We ran PET-OMat-S (machine-learned potential) on Co1 Nb6 Rh1 (Pm-3) and found that its cell volume is 135.5 Å³ and its number of atoms in the cell is 8.

We ran r2SCAN on Cu3 Ni1 (Pm-3m) and found that its cell volume (Z = 1) is 44.52 Å³.